Computed values

Compound, Space group, Method, Remark, Result
ZnAl2O4 spinel, -, LDA, -, unit cell volume (Z = 8) 509.7 Å³; volume per atom 9.103 Å³
tetragonal In5CdLa2, #123, r²SCAN+rVV10, -, unit cell volume (8 atoms) 211.0 Å³; volume per atom 26.37 Å³
chalcopyrite AGS, #122, r2SCAN, -, unit cell volume (16 atoms) 344.5 Å³; volume per atom 21.53 Å³
rhombohedral GaIn5N6, #146, r2SCAN, -, unit cell volume (hexagonal axes) 534.8 Å³; number of formula units Z 3; volume per atom 14.86 Å³
LiOH, P4/nmm, r²SCAN+rVV10, -, volume of the conventional unit cell 51.24 Å³; number of atoms in the cell 6; volume per atom 8.540 Å³
rhombohedral FePt, #166, SevenNet-l3i5 (machine-learned potential), -, "volume of the unit cell (hexagonal axes, 6 atoms) 85.92 Å³"
rhombohedral AlInPAs, #160, PET-OMat-S (machine-learned potential), -, "unit cell volume (hexagonal axes, 12 atoms) 298.9 Å³"
monoclinic Ga6InN4Sb3, #8, r2SCAN, -, cell volume (28 atoms) 512.3 Å³; volume per atom 18.30 Å³
KGeO(PO4), Pna21, HSEsol, -, unit-cell volume (Z = 8) 784.6 Å³; volume per atom 12.26 Å³
LiI, Fm-3m, SCAN, -, cell volume 218.3 Å³; number of atoms in the cell 8
hexagonal barium disilicide, #191, OFR2, -, unit cell volume 73.55 Å³; number of formula units Z 1
chalcopyrite zinc tin arsenide, -, OFR2, -, unit cell volume 396.6 Å³; number of atoms in the cell 16
SnPb3Ge4Si4, P1, PET-MAD-S 1.6 (machine-learned potential), -, volume of the unit cell (Z = 1) 319.5 Å³
monoclinic TiWTa4C6, #12, PET-MAD-S 1.6 (machine-learned potential), -, conventional cell volume 259.1 Å³; number of formula units Z 2; volume per atom 10.79 Å³
PbSi6C3Ge4, R3m, PBEsol, -, unit cell volume (hexagonal axes) 729.6 Å³; number of atoms in the cell 42
TlBiO2, P21/m, PBEsol, -, volume of the conventional unit cell (Z = 2) 162.5 Å³
hexagonal Y2Si, #189, r2SCAN, -, cell volume V (Z = 3) 228.9 Å³
rhombohedral zirconium mononitride, #160, HSE06, -, "conventional cell volume (hexagonal axes, Z = 6) 145.2 Å³"
La3Ir3Ga2, Cmcm, PET-OMat-S (machine-learned potential), -, conventional cell volume (Z = 4) 723.2 Å³
brucite H2MgO2, #164, r²SCAN+rVV10, -, cell volume (Z = 1) 39.22 Å³
ZrTiS4, P4/nbm, CHGNet 0.3.0 (machine-learned potential), -, unit-cell volume 235.1 Å³; number of atoms in the cell 12
Ba3ZrTi2O9, P4/mmm, PBEsol, -, volume of the conventional unit cell (Z = 1) 199.1 Å³
rhombohedral Ni4CoSi10, #166, SevenNet-0 (machine-learned potential), -, "volume of the conventional unit cell (hexagonal axes, Z = 3) 597.4 Å³"
half-Heusler TiCoSb, F-43m, LDA, -, conventional cell volume (12 atoms) 191.6 Å³
orthorhombic iridium monosilicide, -, r²SCAN+rVV10, -, cell volume V (Z = 4) 112.2 Å³; volume per atom 14.02 Å³
tetragonal FeCo3, #123, PBE, not the ground state, unit-cell volume (Z = 2) 87.07 Å³; volume per atom 10.88 Å³
hexagonal niobium monoselenide, #194, HISS, -, unit cell volume 69.21 Å³; number of formula units Z 2; volume per atom 17.30 Å³
monoclinic In3Ir2Ca2, #12, r2SCAN, -, volume of the conventional unit cell 311.9 Å³; number of atoms in the cell 14
wurtzite MnTe, P63mc, SevenNet-l3i5 (machine-learned potential), not the ground state, unit cell volume (4 atoms) 132.0 Å³; volume per atom 33.00 Å³
rhombohedral Ga2Zn2O5, #160, SevenNet-l3i5 (machine-learned potential), -, "cell volume (hexagonal axes, Z = 3) 307.3 Å³"
monoclinic Al2Y5LaO12, #8, SevenNet-0 (machine-learned potential), -, volume of the unit cell (Z = 2) 551.3 Å³
Si7C6Ge, Imm2, PBE, -, volume of the conventional unit cell 323.8 Å³; number of formula units Z 2